First-principles data

r2SCAN+rVV10 with HSE06 band edges predicts that the cubic Sr3BiN (110)/cubic CaF2 (110) heterojunction has an E_v(film) - E_v(substrate) of 6.82 eV and an E_c(film) - E_c(substrate) of -1.95 eV.
BEEF-vdW predicts that Y8GaAl2 (space group P-1) has a density of states N(E) averaged over approximately E_F ± 0.4 eV of 1.089 states/eV per atom.
r2SCAN+rVV10 with HSE06 band edges gives interstitial Te in Sn2TeSe6 (space group C2/m) (in the growth that favours it most) (remark: further charges may be stable) a defect formation energy with E_F halfway between the VBM and CBM of 0.95 eV.
r2SCAN with HSE06 band edges gives Eu on Zn's site in Mg2ZnS3 (space group Cc) a luminescence band width at 300 K for capture of an electron by the defect with charge +1 of 0.29 eV.
r2SCAN+rVV10 predicts that La4N2TeSe2 (space group C2/m) has an electron mass parallel to the b-axis of 0.33 m₀, a m_e* (9° from [001]) of 0.93 m₀ and a CB effective mass m_e* at 9° from the a* direction of 4.9 m₀.
DFT-r2SCAN gives Zn5Ca2Si3 (space group P-4m2) a Zn 3d PDOS per atom integrated over occupied states of 10, a DOS-weighted average of E − E_F over occupied Zn 3d states of -7.55 eV, a Si 3p PDOS per atom integrated over occupied states of 3.4 and a DOS-weighted average of E − E_F over occupied Si 3p states of -4.01 eV.
r2SCAN+rVV10 gives BiZn (space group P6_3/mmc) a heat of formation of 0.13 eV atom⁻¹.
r2SCAN+rVV10 gives orthorhombic TlI (010) covered by orthorhombic ZrGe (010) a minimum interfacial distance of 2.99 Å and an interface dipole potential step ΔV of 0.240 eV.
a test of r2SCAN+U's magnetic order (no splitting calculated) gives V2O3 (space group C2/c) an average altermagnetic spin splitting (HSE06) of 0.000 eV.
DFT-r2SCAN predicts that a single copper impurity atom in RhTe (space group P6_3/mmc) (remark: it replaces Te; with a chemical potential of -0.73 eV for the replaced atom) has a solution enthalpy referenced to the pure solute element of 0.36 eV.
DFT-r2SCAN gives SrTeO3 (space group Pnma) an electron mass parallel to the b-axis of 1.0 m₀, an electron m* (∥ a) of 1.3 m₀ and an electron effective mass m_e* along the c direction of 7.6 m₀.
Experimentally, K3Na(SO4)2 (P-3m1) has a density of 2.71 g/cm³ (glaserite). DFT-r2SCAN predicts that K3Na(SO4)2 (space group P-3m1) has an energy above the hull (EAH) of 0.0 meV per atom, an atomization energy per atom of 4.34 eV atom⁻¹ and a density ρ of 2.73 g/cm3.
BEEF-vdW gives Al2Cu3Ag2 (space group C2/m) a heat of formation of -0.08 eV atom⁻¹.
DFT-r2SCAN predicts that AlAu5Pd6 (space group Cmmm) has a N(E_F) of 0.27 per eV per atom.
DFT-r2SCAN predicts that Ta2Ni/β-Ga2O3 (-201) has a specific interface energy γ_i of -1.70 J/m^2.
r2SCAN+rVV10 predicts that orthorhombic ZnAs (100) covered by cubic Nb (100) (remark: this method failed a lab check: work of separation) has a work of separation per unit area of 3.28 J/m^2.